Simulation summary

- NbCuF6 (P-31c, no. 163): hybrid DFT (HSE06) calculated E_g 1.95 eV
- Al2ScCON (R-3m, no. 166), calculated at 600 K: DFT (r2SCAN) lattice contribution to the thermal conductivity parallel to a 15 W/mK, b-axis lattice thermal conductivity 15 W/mK, lattice thermal conductivity along the c axis 9.6 W/mK
- CoGeTe (Pbca, no. 61): DFT (r2SCAN) effective mass of electrons 0.80 m_0
- Zn5LiF12 (Cmmm, no. 65): DFT (r2SCAN) 3d-projected local density of states at the Fermi level per eV per zinc atom 0.41, 2p-projected local density of states at the Fermi level per eV per fluorine atom 0.28